DFT results

HSE06 with spin–orbit coupling run on silver indium selenide (AgIn5Se8) (space group P-42m) finished: intrinsic carrier conc. (T = 900 K) = 4.5e+16 cm^-3
r²SCAN shifted to the HSE06 gap run on RbLiPu2S4 (space group Cmcm) finished: absorption threshold for vertical transitions at α = 10 μm⁻¹ = 1.94 eV, coefficient of direct absorption for 589 nm light = 13 per μm
hybrid DFT (HSE06) run on monoclinic Ga2S3 (space group Cc) finished: calculated band gap Eg = 3.0 eV [experiment: optical gap = 3.44 eV (α, monoclinic)]
r²SCAN+rVV10 run on Ba3AsBr2 (space group Immm) finished: formation energy from the elements = -1.9 eV atom⁻¹
DFT (r2SCAN) run on La-Ni-Au compound La4NiAu3 (space group Pmm2) finished: density of states at the Fermi energy including spin-orbit interaction = 0.79 per eV per atom
DFT (r2SCAN) run on calcium platinum gold silicide (Ca2Pt4AuSi3) (space group P-4m2) finished: formation energy from the elements = -0.9 eV atom⁻¹
r²SCAN+rVV10 run on Cmmm BiTi8O7(010) on Pna21 ZnCl2(100) finished: shortest nearest-neighbour distance across the interface = 2.54 Å, interfacial dipole shift = -2.04 eV
r²SCAN+rVV10 shifted to the HSE06 gap run on cesium scandium protactinium sulfide (Cs2Sc2PaS6) (space group C2/m) finished: calculated offset of the absorption onset above the band gap = 0.02 eV, absorption threshold for vertical transitions at α = 10 μm⁻¹ = 1.98 eV, coefficient of direct absorption for 589 nm light = 2.6 per μm, limiting efficiency of a 0.5-micrometre-thick solar cell based on the direct absorption spectrum = 25.8 %
r²SCAN+rVV10 run on Ge2Sb2Te5(0001) [P-3m1]/Si3N4(10-10) [P6_3/m] interface finished: ideal work of separation = 0.73 J m⁻², shortest nearest-neighbour distance across the interface = 2.07 Å, interfacial dipole shift = -0.27 eV
DFT (r2SCAN) run on Mg-Pd-Sn compound Mg3Pd2Sn (space group Cmmm) finished: formation energy from the elements = -0.5 eV atom⁻¹
hybrid DFT (HSE06) run on magnesium indium tin arsenide (MgIn2SnAs4) (space group I-42m), Al(Sn) defect finished: acceptor ionization energy (0/1−) = 0.03 eV, (0/1−) level's depth below the conduction band minimum = 0.89 eV
DFT (r2SCAN) run on NbAs6O12 (space group R-3) finished: density of states within about 0.4 eV of the Fermi energy = 0.240 states/eV per atom
r²SCAN+U run on quadruple perovskite BiMn7O12 (space group C2/m) finished: density of states at the Fermi energy including spin-orbit interaction = 0.13 per eV per atom
r²SCAN+rVV10 run on P-43m Cu3VS4(100) on Fm-3m SrO(100) finished: shortest nearest-neighbour distance across the interface = 1.83 Å
DFT (r2SCAN) run on BaSrCuSi3 (space group Fmmm) finished: ⟨V_Bader⟩(Ba) = 26.5 Å3, ⟨V_Bader⟩(Sr) = 20.3 Å3, ⟨V_Bader⟩(Cu) = 20.5 Å3, ⟨V_Bader⟩(Si) = 25.6 Å3
r²SCAN+U+rVV10 run on titanium tribromide (space group P-1) (remark: without LO-TO splitting) finished: ω_max(Γ) = 297 cm^-1
DFT (r2SCAN) run on Y6SnAs3S2 (space group C2/m) finished: CIE L* = 61, a* = 1, CIELAB b* (+ yellow, − blue) = -5, chroma C* = 5
DFT (r2SCAN) run on V-Mn-Ni compound VMnNi2 (space group P4/mmm) finished: elastic tensor component C11 = 224 GPa, elastic tensor component C12 = 138 GPa, elastic tensor component C13 = 125 GPa, elastic tensor component C33 = 311 GPa, elastic tensor component C44 = 146 GPa, elastic tensor component C66 = 154 GPa
DFT-LDA run on silver aluminium sulfide (space group P-4m2), under an applied pressure of 1.5 GPa finished: frequency of the lowest Γ-point optical mode (negative values denote imaginary frequencies) = 65.49 cm^-1, mean clamped-ion dielectric constant = 6.240, n∞ (orientational average) = 2.498, refractive index difference ne − no = 0.133 [experiment: AgAlS2 (chalcopyrite, I-42d) at ambient pressure: refractive index = 2.3]
DFT (r2SCAN) run on Cu6GaO8Br (space group Fm-3m) finished: number of electrons in occupied 4p states per Br atom = 5.7, normalized first moment of the occupied Br 4p projected density of states about the VBM = -2.47 eV, number of electrons in occupied 2p states per O atom = 5.0, normalized first moment of the occupied O 2p projected density of states about the VBM = -4.41 eV
DFT (r2SCAN) run on Ag2Te2O7 (space group Imma) finished: CIE L* = 45, a* = -3, CIELAB b* (+ yellow, − blue) = -1, chroma C* = 3
DFT (PBEsol) run on KBrCl2 (space group R-3m), sheared by +1.5% between the [1-100] and [0001] axes finished: frequency of the lowest Γ-point optical mode (negative values denote imaginary frequencies) = 77.44 cm^-1, mean clamped-ion dielectric constant = 2.625, n∞ (orientational average) = 1.620
DFT (r2SCAN) run on NiNbON (space group P4/nmm) finished: mean atomic volume = 9 Å³ per atom
r²SCAN+rVV10 run on TaNb2MoS8 (space group P-6m2) finished: density of states within about 0.4 eV of the Fermi energy = 0.507 states/eV per atom